First-principles data

[MACE-MPA-0 (machine-learned potential)] MgLa3N (Pm-3m): arithmetic mean of the Voigt and Reuss shear moduli = 24.78 GPa, E_VRH = 63.44 GPa, second-order elastic constant C11 = 74.90 GPa, second-order elastic constant C12 = 34.67 GPa, second-order elastic constant C44 = 28.49 GPa, Voigt-Reuss-Hill Poisson ratio ν_VRH = 0.280
[PET-OMAD-S (machine-learned potential)] Y6Cu6Te2Se (P-62m): arithmetic mean of the Voigt and Reuss shear moduli = 25.55 GPa, E_VRH = 68.52 GPa, maximum phonon frequency at Γ (simulation cell) = 259.1 cm-1, ΔE_mix vs. P-6m2 Y2Cu2Te and P-6m2 Y2Cu2Se = 4.004 meV/atom, Voigt-Reuss-Hill Poisson ratio ν_VRH = 0.341, polycrystalline longitudinal sound velocity = 4.096 km/s
[PBEsol] Sc2MnFeIr2Al2 (P-4m2): arithmetic mean of the Voigt and Reuss shear moduli = 84.32 GPa, E_VRH = 214.6 GPa, second-order elastic constant C11 = 283.7 GPa, second-order elastic constant C12 = 87.03 GPa, second-order elastic constant C13 = 114.7 GPa, second-order elastic constant C33 = 220.0 GPa
[PET-OMat-S (machine-learned potential)] La6LuSe8 (Fm-3m): arithmetic mean of the Voigt and Reuss shear moduli = 28.90 GPa, E_VRH = 74.35 GPa, second-order elastic constant C11 = 138.8 GPa, second-order elastic constant C12 = 17.56 GPa, second-order elastic constant C44 = 16.71 GPa, Voigt-Reuss-Hill Poisson ratio ν_VRH = 0.286
[Stillinger-Weber (force field)] Cd3Zn2Se4Te (Imm2): arithmetic mean of the Voigt and Reuss shear moduli = 29.00 GPa, E_VRH = 74.83 GPa, Voigt-Reuss-Hill Poisson ratio ν_VRH = 0.290, polycrystalline longitudinal sound velocity = 4.159 km/s, transverse sound velocity vt of the polycrystalline aggregate = 2.260 km/s, ΘD (elastic) = 251.3 K
[PET-OMAD-S (machine-learned potential)] InGa4P4Sb (R3m): arithmetic mean of the Voigt and Reuss shear moduli = 29.57 GPa, E_VRH = 77.41 GPa, second-order elastic constant C11 = 116.8 GPa, second-order elastic constant C12 = 45.64 GPa, second-order elastic constant C13 = 36.34 GPa, second-order elastic constant C33 = 137.5 GPa
[PET-OMat-S (machine-learned potential)] La2PdNiSb2 (P-6m2): arithmetic mean of the Voigt and Reuss shear moduli = 29.06 GPa, E_VRH = 77.48 GPa, second-order elastic constant C11 = 136.8 GPa, second-order elastic constant C12 = 85.38 GPa, second-order elastic constant C13 = 54.27 GPa, second-order elastic constant C33 = 81.05 GPa